Computed values

* C2/c Nb2O5(100) on P63mc MoN(11-20): r2SCAN+rVV10 (remark: it rests on a soft mode; an idealized interface; this method failed its lab check) inverse interface capacitance with relaxed ions -1.0 m²/F, added equivalent oxide thickness with relaxed ions -0.3 Å
* Si3N4(10-10) [P31c] on Rh(110) [Fm-3m]: r2SCAN+rVV10 (remark: an idealized interface; this method failed its lab check) inverse interface capacitance with relaxed ions -1.8 m²/F, added equivalent oxide thickness with relaxed ions -0.6 Å